- orthorhombic KSbTe2 (space group Fdd2): r²SCAN+rVV10 cell volume V 1181 Å³, number of atoms in the cell 32
- C15 YIr2: PBE cell volume V 435.0 Å³, number of atoms in the cell 24
- In5Se8 (space group F-43m): r²SCAN+rVV10 cell volume V (Z = 4) 1388 Å³, volume per atom 26.70 Å³
- monoclinic Y2MgRh2 (space group C2/c): r2SCAN cell volume V (Z = 4) 420.6 Å³, volume per atom 21.03 Å³
- Mg2Pb2As3P (space group R3m): r2SCAN cell volume V (hexagonal axes) 684.5 Å³, number of formula units Z 3, volume per atom 28.52 Å³
- PbV2SnO6 (space group Fm-3m): PBEsol cell volume V 454.2 Å³, number of formula units Z 4
- CuW3TeI5 (space group P-1): r²SCAN+rVV10 cell volume V 605.4 Å³, number of formula units Z 2, volume per atom 30.27 Å³
- orthorhombic SnSrHf2O6 (space group Amm2): r2SCAN cell volume V (20 atoms) 283.3 Å³
- tetragonal MgGeP2 (space group I-42d): PET-MAD-S 1.6 (machine-learned potential) cell volume V (16 atoms) 354.9 Å³
- monoclinic Ge2RuI6 (space group C2/m): r2SCAN cell volume V (18 atoms) 652.3 Å³, volume per atom 36.24 Å³
- K2ThI4Br2 (space group C2/m): r²SCAN+rVV10 cell volume V (Z = 2) 750.6 Å³
- Hg3Te2At2 (space group I213): r²SCAN+rVV10 cell volume V 1037 Å³, number of atoms in the cell 28, volume per atom 37.03 Å³
- orthorhombic SbNbCl4I4 (space group Pmmm): PBE+D3(BJ) cell volume V 307.9 Å³, number of formula units Z 1
- K2SiF6 (space group P-3m1): r2SCAN cell volume V (9 atoms) 119.5 Å³
- tetragonal Hf3NbZn12 (space group P4/mmm): r2SCAN cell volume V (Z = 1) 250.9 Å³
- tetragonal Ag2HfGeO5 (space group P41): r2SCAN cell volume V 514.1 Å³, number of atoms in the cell 36, volume per atom 14.28 Å³